Simulation summary

compound	space group	case	theory	remark	result	experiment
thortveitite-type In2Si2O7	-	aluminum-on-silicon substitution (AlSi), in the growth that favours it most	r2SCAN with HSE06 band edges	further charges may be stable	formation energy with Fermi level in mid gap 1.25 eV	-
Cs2SrGe2Se2S2	C2/m, #12	-	DFT-PBEsol	-	theoretical smallest direct gap 0.931 eV	-
LaYIrZn	F-43m, #216	-	hybrid DFT (HSE06)	-	density of states within about 0.4 eV of the Fermi level 0.448 states/eV per atom	-
Ta7Nb2Rh2	P-1, #2	-	DFT (r2SCAN)	-	field gradient Vzz (Nb) -4.52 ×10²¹ V/m²; field gradient's asymmetry (Nb) 0.18; quadrupole coupling size (Nb) 35.0 MHz; highest NQR line (Nb) 5.81 MHz; field gradient Vzz (Rh) -1.36 ×10²¹ V/m²; field gradient's asymmetry (Rh) 0.83	-
Cr(SeO3)F	P-1, #2	at 300 K	r2SCAN+U	-	lattice thermal conductivity 8.7 W/(m K); isotopically pure lattice thermal conductivity 8.8 W/(m K); lattice thermal conductivity in 100 nm grains 5.6 W/(m K); lattice thermal diffusivity 3.4 mm²/s; isochoric heat capacity 2.55 MJ/(m³ K); heat capacity weighted anharmonic linewidth percent of frequency 1.5	-
La6PtTe5	C2/m	-	hybrid DFT (HSE06)	-	theoretical band gap 0.00 eV	-
Rb3Np2ZrS6	C2/m, #12	-	r2SCAN+rVV10	-	largest spin moment within a sphere 3.67 μB	-
Sr2Al3Si	Pmm2, #25	-	DFT (r2SCAN)	metallic, and in good metals electrons carry most of the heat	bulk over shear modulus 1.23; longitudinal sound speed 5.88 km/s; transverse sound speed 3.67 km/s; mean sound speed 4.04 km/s; Debye temperature 403 K; minimum lattice thermal conductivity 0.82 W/(m K)	-
LaY3N4	P2/c	-	DFT (r2SCAN)	-	gap slope with pressure -10.5 meV/GPa; theoretical gap slope with log volume 1.66 eV; theoretical least direct gap slope with log volume 1.66 eV; hydrostatic bulk modulus 157 GPa	-
CaCrSi4O10	P4/ncc, #130	-	r2SCAN+U	-	mean spins with what they induce (Cr) 4 μB	-
Ca2Zn6Al	P-3m1, #164	-	DFT (r2SCAN)	-	elastic constant (C11) 91.6 GPa; elastic constant (C12) 40.6 GPa; elastic constant (C13) 51.3 GPa; elastic constant (C33) 94.3 GPa; elastic constant (C44) 26.2 GPa; elastic constant (C14) 25.0 GPa	-
BaYCo4P4	P4/mmm, #123	-	DFT (r2SCAN)	-	resistivity times mean free path along worst axis 41.1 ×10⁻¹⁶ Ω m²; spin polarisation of current 23 %	-
MnAu2Ga	Fm-3m	-	WC	-	net moment 1.00 μB/atom	-
SrEuZnTe3	Cmcm	-	r2SCAN+rVV10	-	magnetisation 0.42 T	-
LaFe4Sb12	Im-3, #204	-	DFT (r2SCAN)	-	shear modulus 63 GPa; Young's modulus 146 GPa	shear modulus 57 GPa (skutterudite, 298 K, 99% dense), Young's modulus 141 GPa (skutterudite, 298 K, 99% dense)
KSnF3	P-1, #2	-	DFT (r2SCAN)	-	elastic constant (C24) 0.7 GPa; elastic constant (C25) 1.5 GPa; elastic constant (C26) -1.3 GPa; elastic constant (C34) -1.3 GPa; elastic constant (C35) 0.8 GPa; elastic constant (C36) 0.8 GPa	-
Be4Te3O	P-43m, #215	-	GFN1-xTB (tight binding)	-	lowest optical phonon at the zone centre (negative if imaginary) 108.5 cm⁻¹	-
BaSr2ZrO5	Immm, #71	-	DFT (r2SCAN)	-	mean Bader basin volume (Ba) 25.7 Å³; mean Bader basin volume (Sr) 17.3 Å³; mean Bader basin volume (Zr) 9.7 Å³; mean Bader basin volume (O) 15.8 Å³	-
TaRu2Zn	Fm-3m, #225	-	DFT (r2SCAN)	-	bulk modulus 247 GPa	-
Pt3TiTeSe7	Cm, #8	-0.8% biaxial strain in the (001) plane	BEEF-vdW	doubtful: it relaxed to a cell whose proportions differ from the given one's by over 8%	volume 25.1 Å³/atom	-
Sr3Mg2Cu2Sb4	P-3m1	-	r2SCAN + SOC	The undoped crystal's own electrons and holes change the coefficient by 10 μV/K or more up to 10¹⁸ per cm³ at 600 K and up to 10¹⁹ at 900 K, and the second set's often at heavier doping and lower temperature too. Those values hang on the gap, and on giving electrons and holes the same relaxation time. r2SCAN usually makes a gap too narrow. HSE06 gives these bands a gap of 0.60 eV	undoped Seebeck coefficient (a, 300 K) 255 μV/K; undoped Seebeck coefficient (a, 600 K) 112 μV/K; undoped Seebeck coefficient (a, 900 K) 69 μV/K; undoped Seebeck coefficient (c, 300 K) 237 μV/K	-
Pr2MgNiO6	P21/m, #11	-	DFT (r2SCAN)	-	volume 11.4 Å³/atom	-
Ba3CoSb2O9	P-3m1, #164	-	r2SCAN+U	-	nearest neighbours (Sb–O) 1.95 Å; nearest neighbours (Co–O) 2.13 Å; nearest neighbours (Ba–O) 2.86 Å	-
Sr2YAgSe4	P2/m, #10	at 2 GPa	DFT (r2SCAN)	without LO-TO splitting	top optical phonon 202 cm-1	-